Calculated properties

At the DFT (r2SCAN) level, Mg4Cu3 in P6/mmm shows a field gradient Vzz (Cu) of -4.18 ×10²¹ V/m², a field gradient's asymmetry (Cu) of 0.86, a quadrupole coupling size (Cu) of 22.2 MHz and a highest NQR line (Cu) of 12.4 MHz.
According to DFT (r2SCAN), CaY2InO in P4/mmm has a field gradient Vzz (Ca) of -1.36 ×10²¹ V/m², a field gradient's asymmetry (Ca) of 0.00, a quadrupole coupling size (Ca) of 1.34 MHz, a highest NQR line (Ca) of 0.286 MHz, a field gradient Vzz (Y) of 4.43 ×10²¹ V/m² and a field gradient's asymmetry (Y) of 0.89.
According to DFT (r2SCAN), Sc2Al2Ge2C in I4/mmm has a field gradient Vzz (Sc) of -3.74 ×10²¹ V/m², a field gradient's asymmetry (Sc) of 0.00, a quadrupole coupling size (Sc) of 19.9 MHz, a highest NQR line (Sc) of 4.27 MHz, a field gradient Vzz (Al) of -4.41 ×10²¹ V/m² and a field gradient's asymmetry (Al) of 0.54.
According to DFT (r2SCAN), Sr3ScAl2O8 in C2/c has a field gradient Vzz (Sc) of 4.26 ×10²¹ V/m², a field gradient's asymmetry (Sc) of 0.45, a quadrupole coupling size (Sc) of 22.6 MHz, a highest NQR line (Sc) of 4.75 MHz, a field gradient Vzz (Al) of -0.76 ×10²¹ V/m² and a field gradient's asymmetry (Al) of 0.28.
At the r2SCAN+U level, AgCuF4 in I4/mcm shows a field gradient Vzz (F) of -9.73 ×10²¹ V/m² and a field gradient's asymmetry (F) of 0.79.
At the DFT (r2SCAN) level, Co4Ni3 in P63/m shows a field gradient Vzz (Ni) of -0.85 ×10²¹ V/m², a field gradient's asymmetry (Ni) of 0.54, a quadrupole coupling size (Ni) of 3.32 MHz and a highest NQR line (Ni) of 1.74 MHz.
According to DFT (r2SCAN), MgIr2Al in P4/mmm has a field gradient Vzz (Mg) of -0.23 ×10²¹ V/m², a field gradient's asymmetry (Mg) of 0.00, a quadrupole coupling size (Mg) of 1.10 MHz, a highest NQR line (Mg) of 0.329 MHz, a field gradient Vzz (Al) of 0.64 ×10²¹ V/m² and a field gradient's asymmetry (Al) of 0.00.
According to r2SCAN+rVV10, SrSbF in P21/m has a field gradient Vzz (Sr) of 0.79 ×10²¹ V/m², a field gradient's asymmetry (Sr) of 0.65, a quadrupole coupling size (Sr) of 5.85 MHz, a highest NQR line (Sr) of 0.941 MHz, a field gradient Vzz (Sb) of -46.6 ×10²¹ V/m² and a field gradient's asymmetry (Sb) of 0.10.
According to DFT (r2SCAN), Pd5Ge in C2/m has a field gradient Vzz (Ge) of 3.89 ×10²¹ V/m², a field gradient's asymmetry (Ge) of 0.67, a quadrupole coupling size (Ge) of 18.4 MHz and a highest NQR line (Ge) of 2.96 MHz.
According to r2SCAN+rVV10, Ba2RhN in P4/mmm has a field gradient Vzz (Ba) of -28.0 ×10²¹ V/m², a field gradient's asymmetry (Ba) of 0.21, a quadrupole coupling size (Ba) of 160 MHz, a highest NQR line (Ba) of 80.5 MHz, a field gradient Vzz (Rh) of -17.6 ×10²¹ V/m² and a field gradient's asymmetry (Rh) of 0.00.
According to DFT (r2SCAN), antiperovskite Mn3InN in Pm-3m has a field gradient Vzz (Mn) of -6.16 ×10²¹ V/m², a field gradient's asymmetry (Mn) of 0.14, a quadrupole coupling size (Mn) of 49.2 MHz, a highest NQR line (Mn) of 14.7 MHz, a field gradient Vzz (In) of 2.37 ×10²¹ V/m² and a field gradient's asymmetry (In) of 0.00.
At the DFT (r2SCAN) level, cesium trifluoromethoxide (CsCOF3) in P21/c shows a field gradient Vzz (O) of 11.7 ×10²¹ V/m², a field gradient's asymmetry (O) of 0.06, a quadrupole coupling size (O) of 7.26 MHz and a highest NQR line (O) of 2.18 MHz.
According to r2SCAN+rVV10, InSn4As5 in R3m has a field gradient Vzz (In) of -4.49 ×10²¹ V/m², a field gradient's asymmetry (In) of 0.00, a quadrupole coupling size (In) of 83.8 MHz and a highest NQR line (In) of 14.0 MHz.
According to DFT (r2SCAN), Ta2NbAl in P4/mmm has a field gradient Vzz (Ta) of -20.6 ×10²¹ V/m², a field gradient's asymmetry (Ta) of 0.09, a quadrupole coupling size (Ta) of 1576 MHz, a highest NQR line (Ta) of 337 MHz, a field gradient Vzz (Nb) of -2.20 ×10²¹ V/m² and a field gradient's asymmetry (Nb) of 0.00.
According to DFT (r2SCAN), Ca2MnPt4Ge3 in P-4m2 has a field gradient Vzz (Ca) of 0.94 ×10²¹ V/m², a field gradient's asymmetry (Ca) of 0.39, a quadrupole coupling size (Ca) of 0.932 MHz, a highest NQR line (Ca) of 0.197 MHz, a field gradient Vzz (Mn) of 1.52 ×10²¹ V/m² and a field gradient's asymmetry (Mn) of 0.00.
At the DFT (r2SCAN) level, Nb5MoMn4 in P4/mmm shows a field gradient Vzz (Mo) of 3.60 ×10²¹ V/m², a field gradient's asymmetry (Mo) of 0.00, a quadrupole coupling size (Mo) of 1.92 MHz and a highest NQR line (Mo) of 0.575 MHz.
At the DFT (r2SCAN) level, YAg8In3 in P3m1 shows a field gradient Vzz (Y) of -1.76 ×10²¹ V/m² and a field gradient's asymmetry (Y) of 0.00.
According to r2SCAN+rVV10, BaSn2P2 in R-3m has a field gradient Vzz (Ba) of -4.10 ×10²¹ V/m², a field gradient's asymmetry (Ba) of 0.00, a quadrupole coupling size (Ba) of 23.4 MHz, a highest NQR line (Ba) of 11.7 MHz, a field gradient Vzz (Sn) of -7.71 ×10²¹ V/m² and a field gradient's asymmetry (Sn) of 0.00.
According to r2SCAN+U, CaMn2O4 in P-1 has a field gradient Vzz (Ca) of 3.47 ×10²¹ V/m², a field gradient's asymmetry (Ca) of 0.79, a quadrupole coupling size (Ca) of 3.43 MHz, a highest NQR line (Ca) of 0.685 MHz, a field gradient Vzz (Mn) of -2.14 ×10²¹ V/m² and a field gradient's asymmetry (Mn) of 0.60.
At the DFT (r2SCAN) level, La2PtGe in P21/m shows a field gradient Vzz (Ge) of 4.68 ×10²¹ V/m², a field gradient's asymmetry (Ge) of 0.93, a quadrupole coupling size (Ge) of 22.2 MHz and a highest NQR line (Ge) of 3.43 MHz.
According to r2SCAN+U, Mo2Si4O7(PO4)4 in P-1 has a field gradient Vzz (Mo) of -3.22 ×10²¹ V/m², a field gradient's asymmetry (Mo) of 0.71, a quadrupole coupling size (Mo) of 1.71 MHz and a highest NQR line (Mo) of 0.476 MHz.
According to DFT (r2SCAN), VMoAl in Cmcm has a field gradient Vzz (V) of 2.18 ×10²¹ V/m², a field gradient's asymmetry (V) of 0.51, a quadrupole coupling size (V) of 2.73 MHz, a highest NQR line (V) of 0.570 MHz, a field gradient Vzz (Mo) of -4.18 ×10²¹ V/m² and a field gradient's asymmetry (Mo) of 0.94.
At the DFT (r2SCAN) level, Ti5Co6Zn in Immm shows a field gradient Vzz (Zn) of -0.72 ×10²¹ V/m², a field gradient's asymmetry (Zn) of 0.42, a quadrupole coupling size (Zn) of 2.12 MHz and a highest NQR line (Zn) of 0.618 MHz.
According to r2SCAN+U, Sr2InWO6 in P21/c has a field gradient Vzz (Sr) of -5.04 ×10²¹ V/m², a field gradient's asymmetry (Sr) of 0.33, a quadrupole coupling size (Sr) of 37.1 MHz, a highest NQR line (Sr) of 6.13 MHz, a field gradient Vzz (In) of 7.09 ×10²¹ V/m² and a field gradient's asymmetry (In) of 0.23.
At the DFT (r2SCAN) level, Zr3InN in P4/mbm shows a field gradient Vzz (In) of -7.23 ×10²¹ V/m², a field gradient's asymmetry (In) of 0.82, a quadrupole coupling size (In) of 135 MHz, a highest NQR line (In) of 21.2 MHz, a field gradient Vzz (N) of 2.76 ×10²¹ V/m² and a field gradient's asymmetry (N) of 0.00.
At the DFT (r2SCAN) level, CrIr3 in P63/mmc shows a field gradient Vzz (Cr) of -0.68 ×10²¹ V/m², a field gradient's asymmetry (Cr) of 0.00, a quadrupole coupling size (Cr) of 2.47 MHz and a highest NQR line (Cr) of 1.23 MHz.
According to DFT (r2SCAN), La2Pt6P3 in I41/amd has a field gradient Vzz (La) of 4.93 ×10²¹ V/m², a field gradient's asymmetry (La) of 0.68, a quadrupole coupling size (La) of 24.6 MHz and a highest NQR line (La) of 5.00 MHz.
At the DFT (r2SCAN) level, ZnGeAsP in R3m shows a field gradient Vzz (P) of 9.03 ×10²¹ V/m² and a field gradient's asymmetry (P) of 0.00.
At the r2SCAN+rVV10 level, NaSbSe2 in C2/c shows a field gradient Vzz (Na) of 0.48 ×10²¹ V/m², a field gradient's asymmetry (Na) of 0.12, a quadrupole coupling size (Na) of 1.21 MHz, a highest NQR line (Na) of 0.605 MHz, a field gradient Vzz (Sb) of -17.4 ×10²¹ V/m² and a field gradient's asymmetry (Sb) of 0.85.
According to DFT (r2SCAN), zirconium disulfide (ZrS2) in P21/m has a field gradient Vzz (Zr) of -4.57 ×10²¹ V/m², a field gradient's asymmetry (Zr) of 0.34, a quadrupole coupling size (Zr) of 19.5 MHz and a highest NQR line (Zr) of 5.71 MHz.
According to DFT (r2SCAN), Na3Mn2InSe6 in C2/m has a field gradient Vzz (Mn) of -0.10 ×10²¹ V/m², a field gradient's asymmetry (Mn) of 0.67, a quadrupole coupling size (Mn) of 0.798 MHz, a highest NQR line (Mn) of 0.223 MHz, a field gradient Vzz (In) of 0.91 ×10²¹ V/m² and a field gradient's asymmetry (In) of 0.13.
According to DFT (r2SCAN), PbInGaF6 in P312 has a field gradient Vzz (Pb) of 18.0 ×10²¹ V/m², a field gradient's asymmetry (Pb) of 0.00, a field gradient Vzz (In) of -0.127 ×10²¹ V/m², a field gradient's asymmetry (In) of 0.00, a quadrupole coupling size (In) of 2.36 MHz and a highest NQR line (In) of 0.394 MHz.